crystal & space group & case & expt. & functional & remark & result \\
\hline
trigonal PbNb$_2$O$_6$ & No. 162 & - & - & r2SCAN & - & hole effective mass (harmonic mean over directions) 0.648 m0 \\
rocksalt SrSe & - & - & - & optB86b-vdW & - & hole effective mass (harmonic mean over directions) 0.420 m0 \\
rock-salt CaSe & Fm-3m & - & - & PBEsol & - & hole effective mass (harmonic mean over directions) 0.377 m0 \\
rocksalt PbSe & No. 225 & (001) biaxial strain, ε = +0.75% & unstrained PbSe (Fm-3m): hole mass = 0.34 m_e (300 K) & r2SCAN & - & hole effective mass (harmonic mean over directions) 0.135 m0; energy relative to the unstrained structure 1.273 meV atom⁻¹; average of the two in-plane principal stresses (tension taken as positive) 0.994 GPa \\
hexagonal SiP$_2$O$_7$ & No. 176 & (0001) biaxial strain, ε = +1% & - & PBEsol & doubtful & hole effective mass (harmonic mean over directions) 1.855 m0 \\
stishovite (SiO$_2$) & No. 136 & -1.2% [110] uniaxial strain & - & AM05 & - & hole effective mass (harmonic mean over directions) 1.191 m0 \\
rhombohedral K$_4$CdSb$_2$ & No. 166 & - & - & PBEsol & doubtful & hole effective mass (harmonic mean over directions) 1.478 m0 \\
cubic CsRbAgBiCl$_6$ & No. 216 & - & - & PBEsol & - & hole effective mass (harmonic mean over directions) 0.387 m0 \\
trigonal Al$_3$PAs$_2$ & No. 156 & (10$\bar{1}$0) biaxial strain, ε = +2% & - & LDA & - & hole effective mass (harmonic mean over directions) 0.253 m0 \\
orthorhombic ordered Mg$_{0.5}$Zn$_{0.5}$O & No. 26 & -1.6% [100] uniaxial strain & - & PBEsol & doubtful & hole effective mass (harmonic mean over directions) 0.982 m0 \\
orthorhombic SiS$_2$ & - & P = 8 GPa & - & r2SCAN & - & hole effective mass (harmonic mean over directions) 0.833 m0 \\
zircon (ZrSiO$_4$) & - & +1.5% (100) biaxial strain, out-of-plane dimension fixed & - & PBE & - & hole effective mass (harmonic mean over directions) 2.328 m0 \\
hexagonal NaSnAs & No. 186 & - & - & PBEsol & doubtful: the gap is so narrow that the bands may be inverted & hole effective mass (harmonic mean over directions) 0.345 m0 \\
tetragonal PtS & - & -1.5% [001] uniaxial strain & - & PBEsol & doubtful & hole effective mass (harmonic mean over directions) 0.337 m0 \\
cubic RbZnF$_3$ & - & (111) biaxial strain, ε = +1% & - & WC+SOC & doubtful & hole effective mass (harmonic mean over directions) 1.158 m0 \\
wurtzite AlN & P63mc & - & shear modulus = 127 GPa (ceramic), Young's modulus = 320 GPa (ceramic, 170 W/m/K grade substrate), C11 = 411 GPa (wurtzite, single crystal, Brillouin scattering), C12 = 149 GPa (wurtzite, 298 K) & PBEsol & - & hole effective mass (harmonic mean over directions) 0.656 m0; Voigt–Reuss–Hill shear modulus 120.3 GPa; polycrystalline Young's modulus (Hill) 301.0 GPa; elastic modulus C$_{11}$ 381.2 GPa; elastic modulus C$_{12}$ 136.6 GPa \\
2H-SiC & No. 186 & +1.5% [0001]/[11$\bar{2}$0] shear strain & unstrained SiC (6H, P63mc): hole mass = 1 m_e (single overall value) & RPBE & - & hole effective mass (harmonic mean over directions) 0.668 m0; energy relative to the unstrained structure 1.129 meV atom⁻¹; shear stress σ$_s$ 2.259 GPa \\
trigonal InAl$_2$As$_3$ & No. 156 & - & - & LDA & - & hole effective mass (harmonic mean over directions) 0.162 m0 \\
T2-MgAl$_2$C$_2$ & - & +1.6% (11$\bar{2}$0) biaxial strain, out-of-plane dimension fixed & - & PBEsol & doubtful & hole effective mass (harmonic mean over directions) 0.620 m0 \\
hexagonal La2O2S & P-3m1 & +2.4% biaxial strain in the (0001) plane & - & PBE+D3(BJ) & - & hole effective mass (harmonic mean over directions) 2.048 m0; energy relative to the unstrained structure 12.17 meV atom⁻¹; average of the two in-plane principal stresses (tension taken as positive) 3.960 GPa \\
antifluorite Li2Se & Fm-3m & - & - & LDA & - & hole effective mass (harmonic mean over directions) 0.541 m0 \\
trigonal ordered In$_{0.5}$Al$_{0.5}$Sb & No. 156 & - & - & r2SCAN & - & hole effective mass (harmonic mean over directions) 0.140 m0 \\
rhombohedral HfSiC$_2$ & No. 160 & - & - & SCAN & doubtful & hole effective mass (harmonic mean over directions) 1.281 m0 \\
wurtzite CdSe & - & - & hole mass = 0.6 m_e (density-of-states) & WC & - & hole effective mass (harmonic mean over directions) 0.159 m0 \\
cubic BN & No. 216 & P = 6 GPa & - & LDA & - & hole effective mass (harmonic mean over directions) 0.523 m0 \\
monoclinic Tl$_2$Bi$_2$TeSe$_3$ & No. 8 & - & - & PBE & - & hole effective mass (harmonic mean over directions) 0.181 m0; excess enthalpy over a mechanical mixture of R$\bar{3}$m TlBiSe$_2$ and R$\bar{3}$m TlBiTe$_2$ 5.842 meV atom⁻¹ \\
orthorhombic GeSi$_2$O$_6$ & No. 21 & P = 3 GPa & - & PBE & doubtful & hole effective mass (harmonic mean over directions) 2.890 m0 \\
tetragonal ordered Mg$_{0.5}$Zn$_{0.5}$Te & No. 115 & (001) biaxial strain, ε = +1% & - & MS2 & - & hole effective mass (harmonic mean over directions) 0.327 m0 \\
CsNaCl2 & Cmcm & - & - & PBEsol & - & hole effective mass (harmonic mean over directions) 1.389 m0; Voigt–Reuss–Hill shear modulus 9.79 GPa; polycrystalline Young's modulus (Hill) 25.03 GPa; ν (Hill average) 0.279; polycrystalline longitudinal elastic wave velocity v$_l$ 3.184 km s⁻¹ \\
GePbC2 & P-4m2 & - & - & PBEsol & - & hole effective mass (harmonic mean over directions) 0.120 m0; Voigt–Reuss–Hill shear modulus 93.02 GPa; polycrystalline Young's modulus (Hill) 227.1 GPa; elastic modulus C$_{11}$ 283.7 GPa; elastic modulus C$_{12}$ 31.31 GPa \\
tetragonal Sr$_2$CaHf$_3$O$_9$ & No. 123 & - & - & r2SCAN & doubtful & hole effective mass (harmonic mean over directions) 1.325 m0 \\
trigonal MgGeN$_2$ & No. 156 & - & - & mBJ & doubtful & hole effective mass (harmonic mean over directions) 1.016 m0 \\